Simulation summary

formula, space group, system, functional, remark, result
NaCrF₄, #14, -, PBEsol+DMFT at 600 K, -, "magnetic-ion character at the poorer band edge in DMFT, set to 0 if gapless or if a wide band determines the gap 87 %"
Be₂Al₂CSe₂S, #25, -, DFT-HSE06, -, computed bandgap 1.87 eV
Be₂B₂O₅, #4, start: r²SCAN, GW (G0W0@r2SCAN), -, computed bandgap 11.58 eV
Fr₃CoH₆, #225, -, DFT-r2SCAN, -, computed bandgap 2.15 eV
Sc₅Hf₅C₂N₈(010) surface, #65, -, the study of adsorption in HSE06+D4 (starting from r2SCAN's structures), -, "H* adsorption energy ΔE_ads (hybrid DFT, HSE06+D4) 0.47 eV"
SrAu₂Al, #166, -, r2SCAN+SOC, -, density of states within about 0.2 eV of the Fermi energy 0.385 states/eV per atom; avg. Fermi velocity vF 7.749 10⁵ m/s
Ca₈Pd₃Ag₂, #65, -, DFT-r2SCAN, -, "resistivity × MFP, worst axis 27.4 ×10⁻¹⁶ Ω m²"
KNa₂VO₄, #121, under 7.5 GPa pressure, DFT-PBEsol, -, lowest ω_opt(Γ) (< 0 if imaginary) 142.2 cm-1
C₁₆H₁₆ClNO₃S, #4, -, r2SCAN+rVV10 shifted to the HSE06 gap, -, long-wavelength refractive index 1.73; ε_inf 3.01; optical constant n at 589 nm 1.77; long-wavelength refractive-index anisotropy 0.174; Δn at 589 nm 0.193; Abbe number 29
NbCo₂B₄, #71, -, DFT-r2SCAN, -, ρ 7.191 g/cm³; mean nearest-neighbour (NN) spacing 1.930 angstrom; unit-cell parameter a 3.033 angstrom; unit-cell parameter b 3.121 angstrom; lattice parameter c 12.40 angstrom; average of the 12 shortest interatomic distances from the Nb site 2.398 angstrom
MgZnMo2N4, P-3m1, -, DFT-r2SCAN, -, heat of formation -0.69 eV per atom
Zn₂Hg₄TeSSe₄, #8, superlattice period 2 + 2, DFT-r2SCAN, -, mean interatomic distance between sulfur and its 4 nearest neighbouring atoms 2.492 angstrom; mean interatomic distance between tellurium and its 4 nearest neighbouring atoms 2.705 angstrom
KYPaS₄, #74, -, r2SCAN+rVV10, -, energy above hull (E_hull) 111 meV atom⁻¹; cohesive energy (E_coh) 5.47 eV per atom; ρ 3.92 g/cm³; formation enthalpy with spin-orbit coupling -1.976 eV per atom
Hf2Mn3Ga, P63/mmc, "(10-10) surface, 8.5 Å film", DFT-HSE06, -, work function φ 4.08 eV
V₂Sb(PO₄)₃, #15, -, r2SCAN+U shifted to the HSE06 gap, -, index of refraction at 589 nm along a principal axis tilted 5° from a 1.83; refractive index along the b axis at 589 nm 1.84; n(589 nm) nearly ⊥ ab 1.95
thortveitite-type scandium pyrogermanate(111) surface, #12, terminated by O over O and Sc, DFT-r2SCAN, -, filled surface-state position with respect to the VB maximum 0.25 eV; unoccupied surface-state position below the conduction band edge 0.53 eV; isotropic surface stress f (tensile positive) 0.8 N/m
CoGa2O4, P4122, -, r2SCAN+U, -, "n(O 2p) per atom summed over filled states 5.0; oxygen 2p band centre (filled states only, valence band top at zero) -3.61 eV"
GeSi₈C, #8, "Sn_Si (site 5 of 8), 6.25% Sn doping", HISS+SOC, doubtful: the cell isn't fully relaxed, computed maximum bandgap in the neighbourhood of the Fermi energy 0.580 eV; computed energy separation between the highest filled and lowest empty states 0.580 eV
Zn₄P₆ON₁₂, #217, O_N, r2SCAN with HSE06 band edges, -, no. of unpaired e⁻ (charge +1) 0.00; no. of unpaired e⁻ (charge 0) 1; no. of unpaired e⁻ (charge -1) 0.00
CaMg₃, #225, -, DFT-r2SCAN, "metallic, and in good metals electrons carry most of the heat", "κe (Wiedemann–Franz, 300 K) 60 W/(m K); ratio of bulk to shear moduli (K/G) 1.68; longitudinal acoustic velocity 5.66 km/s; transverse sound velocity 3.26 km/s; mean sound speed 3.62 km/s; Debye temp. 364 K; minimum lattice thermal conductivity 0.77 W/(m K)"
Ba₅PuN₄F₂, #38, -, DFT-r2SCAN, -, Pu atomic magnetic moment μ(Pu) 3.44 Bohr magnetons
CsPbPO₄, #62, -, DFT-r2SCAN, -, energy above hull (E_hull) 0.0 meV atom⁻¹; cohesive energy (E_coh) 4.82 eV per atom; ρ 5.63 g/cm³; formation enthalpy with spin-orbit coupling -2.167 eV per atom
Th₄P₃S, #166, -, DFT-r2SCAN, -, unscreened Drude plasma energy 5.10 eV; energy of the lowest plasmon mode 12.78 eV; plasmonic quality factor −ε1/ε2 at 633 nm 0.63; solar energy absorption of an opaque layer 43 %; fraction of daylight transmitted by a 10-nm-thick film 71 %; hyperbolic bandwidth 0.00 eV
Pd4Au3Ge, I4/mmm, -, DFT-r2SCAN, -, shear modulus 24.9 GPa; Young's modulus 71.1 GPa; Poisson's ratio (μ) 0.43; ρ 14.2 g/cm³; B 163 GPa; elastic anisotropy index Aᵁ 4.1
Sr₃TbRhO₆, #167, -, DFT-HSE06, 4f levels left out, computed direct band gap 4.13 eV
full-Heusler YPd₂Sb, -, mobile electrons, r2SCAN + SOC, "The undoped crystal's own electrons and holes change the coefficient by 10 μV/K or more up to 10²¹ per cm³ at 300 K, up to 10²¹ at 600 K and up to 10²¹ at 900 K, and the second set's often at heavier doping and lower temperature too. Those values hang on the overlap, and on giving electrons and holes the same relaxation time. HSE06 gives these bands no gap", Seebeck coefficient S at T = 300 K and doping concentration 1e+18 cm⁻³ -6 μV K⁻¹; Seebeck coefficient S at T = 300 K and doping concentration 1e+19 cm⁻³ -6 μV K⁻¹; Seebeck coefficient S at T = 300 K and doping concentration 1e+20 cm⁻³ -5 μV K⁻¹; Seebeck coefficient S at T = 300 K and doping concentration 1e+21 cm⁻³ -4 μV K⁻¹
Co₃P₆O₂₀, #20, -, r2SCAN+U shifted to the HSE06 gap, -, long-wavelength refractive index 1.98; ε_inf 3.92; optical constant n at 589 nm 1.38; long-wavelength refractive-index anisotropy 0.275; Δn at 589 nm 0.592; energy at which direct absorption first reaches 1 per micrometre 1.57 eV
orthorhombic Si₂N₂O(100) deposited on trirutile-type Bi₂MgO₆(101), -, -, r2SCAN+rVV10, -, minimum interfacial distance 1.61 angstrom
HfPt₂O₆(101̄1) surface, #162, 12.5 Å thick film, DFT-r2SCAN, -, mean nearest-neighbour (NN) spacing 1.985 angstrom; slab thickness between the outermost nuclei 11.89 angstrom; shortest interatomic distance 1.920 angstrom
ScRhF₆, #148, holes, PBEsol on HSE06 bands + SOC, "At their thermal speed the carriers would travel less than 0.5 nm between collisions, so transport in bands, which the calculation assumes, doesn't hold", drift mobility μa along a at T = 300 K 0.11 cm²/(V s); carrier drift mobility in the c direction at 300 K 0.46 cm²/(V s)
Hf3Ti2Al3, P63/mcm, (10-12) surface, DFT-r2SCAN, -, work function φ 4.18 eV
La3Ag3Al2, P21/m, -, DFT-r2SCAN, -, E_compound − E_competing phases 21 meV atom⁻¹; cohesive energy (E_coh) 3.82 eV per atom; Fermi-level density of states 0.63 per eV per atom